First-principles data

Q: What does r2SCAN with HSE06 band edges give for an oxygen vacancy in cubic lanthanum oxide?
A: The transition level ε(+2/+1) measured from the VBM is 2.97 eV, the transition level ε(+2/+1) measured down from the CBM is 1.96 eV, the transition level ε(+1/0) measured from the VBM is 4.13 eV, the transition level ε(+1/0) measured down from the CBM is 0.79 eV, the transition level ε(0/−1) measured from the VBM is 4.42 eV and the transition level ε(0/−1) measured down from the CBM is 0.51 eV.